Q: What does r2SCAN0 give for Cu8Se3O (F-43m, No. 216)?
A: The cell volume (48 atoms) is 994.1 Å³.

Q: What does r2SCAN give for Sc4GaN2S (P-6m2, No. 187)?
A: The conventional cell volume (8 atoms) is 120.7 Å³ and the volume per atom is 15.09 Å³.

Q: What does PBEsol give for SrLaZn2Si2 (P-3m1, No. 164)?
A: The unit-cell volume is 134.5 Å³ and the number of formula units Z is 1.

Q: What does r2SCAN+D4 give for Cs2MgGe3Se8 (P212121)?
A: The unit cell volume (Z = 4) is 1765 Å³.

Task: estimate the PBEsol result for Mg2Zn2STe3 (R3m, No. 160).
Answer: cell volume (hexagonal axes) 672.6 Å³ and number of formula units Z 3

Q: What does r2SCAN+rVV10 give for (ClF)(Cl2)2 (Cm, No. 8)?
A: The conventional cell volume is 312.0 Å³ and the number of formula units Z is 2.

Task: estimate the r2SCAN result for In2AlGaSe4 (P1, No. 1).
Answer: volume of the conventional unit cell (8 atoms) 223.7 Å³

Q: What does PBEsol give for beta-cupric pyrophosphate (C2/m, No. 12)?
A: The conventional cell volume is 245.1 Å³ and the number of formula units Z is 2.

Q: What does rVV10 give for Pb2Ca2IBr7 (Cm, No. 8)?
A: The cell volume V is 843.1 Å³ and the number of atoms in the cell is 24.

Q: What does HSE06 give for Na2ZnTiTe4 (I-4, No. 82)?
A: The cell volume (Z = 2) is 562.1 Å³.

Q: What does r2SCAN+D3(BJ)-ATM give for Rb2PdF6 (Fm-3m, No. 225)?
A: The unit-cell volume (Z = 4) is 609.0 Å³.

Q: What does SevenNet-0 (machine-learned potential) give for Ti4MnCo5 (P4/mmm, No. 123)?
A: The cell volume (Z = 1) is 128.8 Å³ and the volume per atom is 12.88 Å³.

Task: estimate the PBEsol result for barium fluorogermanate (R-3m, No. 166).
Answer: unit-cell volume (hexagonal axes, 24 atoms) 328.2 Å³ and volume per atom 13.68 Å³

Task: estimate the PET-MAD-S 1.6 (machine-learned potential) result for tetragonal caesium azide (I4/mcm, No. 140).
Answer: unit cell volume (16 atoms) 347.6 Å³

Task: estimate the MACE-MPA-0+D3(BJ) (machine-learned potential) result for tantalum(V) oxide (Cmmm, No. 65).
Answer: unit cell volume (14 atoms) 196.7 Å³

Task: estimate the r2SCAN+U result for MoO2 (I4/m).
Answer: unit cell volume (Z = 8) 351.6 Å³

Q: What does PBEsol give for MnCuIn2 (P4/mmm)?
A: The cell volume is 65.73 Å³ and the number of atoms in the cell is 4.

Task: estimate the r2SCAN result for ZrPt2P2 (P-3m1, No. 164).
Answer: unit cell volume 82.80 Å³ and number of atoms in the cell 5

Q: What does r2SCAN+D3(BJ) give for In2Br4ICl (Cm, No. 8)?
A: The unit cell volume is 513.7 Å³ and the number of formula units Z is 2.

Task: estimate the r2SCAN result for LiTaTeO6 (R3).
Answer: unit cell volume (hexagonal axes, Z = 3) 305.4 Å³

Q: What does WC give for IrTe2 (P-3m1)?
A: The unit cell volume is 72.33 Å³ and the number of atoms in the cell is 3.

Task: estimate the PBEsol result for Ba2Nb2O7 (C2/m, No. 12).
Answer: volume of the unit cell (Z = 2) 439.2 Å³ and volume per atom 19.96 Å³

Q: What does r2SCAN give for Zn2SeTe (Pmmm, No. 47)?
A: The cell volume V is 85.04 Å³ and the number of formula units Z is 1.

Task: estimate the r2SCAN result for HfF4 (P42/m).
Answer: unit cell volume (Z = 8) 475.2 Å³